Computed values

| Crystal | Space group | System | Theory | Result |
|---|---|---|---|---|
| ZrSnO$_{4}$ | Cmmm, #65 | - | DFT-HSE06 | theoretical least direct gap 3.89 eV; theoretical band gap with spin-orbit coupling 3.90 eV |
| C$_{16}$H$_{16}$BLiO$_{20}$ | I$\bar{4}$, #82 | - | DFT-HSE06 | theoretical least direct gap 5.46 eV; theoretical band gap with spin-orbit coupling 5.46 eV |
| Ga$_{2}$TaO$_{5}$ | P2$_{1}$/c, #14 | NSP calculation | DFT-r2SCAN | theoretical least direct gap 3.57 eV |
| C$_{10}$H$_{6}$Br$_{2}$ | Pnma, #62 | - | r²SCAN+rVV10 | theoretical least direct gap 1.47 eV |
| Tl$_{3}$La$_{2}$BiS$_{6}$ | C2/m, #12 | - | DFT-HSE06 | theoretical least direct gap 2.45 eV; theoretical band gap with spin-orbit coupling 1.44 eV; theoretical least direct gap with spin-orbit coupling 2.02 eV |
| Fe2Si4O11 | P-1 | - | r²SCAN+U+rVV10 | theoretical least direct gap 2.79 eV |
| Tl$_{3}$TaSe$_{4}$ | I$\bar{4}$3m, #217 | - | DFT-HSE06 | theoretical least direct gap 2.78 eV; theoretical band gap with spin-orbit coupling 2.35 eV |
| C$_{18}$H$_{22}$NiO$_{14}$ | P$\bar{1}$, #2 | - | DFT-HSE06 | theoretical least direct gap 3.91 eV |
| NaBaLaBr$_{6}$ | P$\bar{3}$1c, #163 | - | DFT-HSE06 | theoretical least direct gap 5.67 eV; theoretical band gap with spin-orbit coupling 5.49 eV; theoretical least direct gap with spin-orbit coupling 5.60 eV |
| orthorhombic SiSe2 | Ibam | on the r2SCAN+rVV10 structure | G0W0 from HSE06 | theoretical least direct gap 3.94 eV |
| CsCl-type CsAu | - | - | DFT-r2SCAN | theoretical least direct gap 1.88 eV |
| NaLuS2 | R-3m | on the r2SCAN structure | an optimally tuned hybrid with spin-orbit coupling | theoretical least direct gap 5.10 eV |